Simulation summary

r2SCAN gives LaY3O6 (Ia-3) an average linear thermal expansion coefficient at 300 K of 6.7 ppm/°C, a mean CLTE, 300 K to 1000 K of 7.7 ppm/°C, a coefficient of thermal expansion at 300 K in the full quasiharmonic approximation of 6.8 ppm/°C, a thermodynamic Gruneisen parameter (300 K) of 1.29, a thermal pressure coefficient γ_V at 300 K of 2.8 MPa/K and a ZPE-induced relative change in equilibrium volume of 0.59 % of volume.